Computed values

| Formula | Symmetry | Method | Result |
|---|---|---|---|
| intermetallic PdCu4 | P42/m, no. 84 | PET-MAD-S 1.6 (machine-learned potential) | unit-cell volume (20 atoms) 245.0 Å³ |
| NaNiO2 | P-1 | PET-OMat-S (machine-learned potential) | unit cell volume (4 atoms) 40.91 Å³ |
| hafnium manganese selenide (HfMnSe4) | C2/m, no. 12 | optPBE-vdW | unit cell volume (Z = 2) 291.1 Å³ |
| Na3AgAu2C6 | C2/m | DFT-HSE06 | cell volume 451.7 Å³; number of formula units Z 2 |
| SSeSnZn | P-6m2, no. 187 | rev-vdW-DF2 | unit cell volume (8 atoms) 238.0 Å³ |
| Pb2Sn4MgCdTe8 | Fmmm | DFT-PBEsol | cell volume 1954 Å³; number of formula units Z 4 |
| intermetallic Lu5IrIn4 | P4/mmm, no. 123 | PET-OMat-S (machine-learned potential) | conventional cell volume 238.9 Å³; number of atoms in the cell 10 |
| strontium iridium germanide (SrIrGe3) | Fmm2, no. 42 | SOGGA11 | unit cell volume 419.2 Å³; number of atoms in the cell 20 |
| lithium strontium molybdenum oxide (Li3Sr2MoO6) | C2/m, no. 12 | r²SCAN+U | volume of the conventional unit cell (24 atoms) 301.9 Å³ |
| hafnium titanium nitride (HfTi7N4) | Imm2, no. 44 | DFT-r2SCAN | cell volume 304.3 Å³; number of formula units Z 2 |
| Cu3Au-type Ni3Sn | - | SevenNet-l3i5 (machine-learned potential) | volume of the conventional unit cell 51.71 Å³; number of formula units Z 1 |
| intermetallic BaInCu2 | R3m, no. 160 | SevenNet-l3i5 (machine-learned potential) | volume of the conventional unit cell (hexagonal axes) 311.1 Å³; number of atoms in the cell 12 |
| Sc2InN3 | I4/mmm | PET-MAD-S 1.6 (machine-learned potential) | unit cell volume (12 atoms) 141.2 Å³ |
| MnPt2Sn | Fm-3m | DFT (LDA) | unit cell volume (Z = 4) 249.7 Å³; volume per atom 15.61 Å³ |
| AsCa2Cl3P2Si2 | Cm, no. 8 | MACE-MPA-0 (machine-learned potential) | volume of the unit cell 504.7 Å³; number of atoms in the cell 20 |
| intermetallic Pt5Cu3 | P4/mmm, no. 123 | MACE-MPA-0 (machine-learned potential) | unit cell volume 114.4 Å³; number of formula units Z 1; volume per atom 14.30 Å³ |